Simulation summary

- Gd₂SnSe₅ (#55): r2SCAN+rVV10 formation energy -1.51 eV atom⁻¹
- Hf₂Ge(101) (I4/mcm) grown on GaP(110) (F4̄3m): r2SCAN+rVV10 (remark: this method failed a lab check: work of separation) work of separation (WoS) 1.94 J/m²
- Au₄In₂Ga (#63): r²SCAN imaginary part of the dielectric constant due to interband transitions at 3 eV 6.2, imaginary part of the dielectric constant due to interband transitions at 5 eV 3.7
- LaPtSbO6 (P312): r²SCAN percentage lattice strain Δa/a at 1% volume dilatation 0.21, percent expansion of the c axis for 1% volume expansion 0.58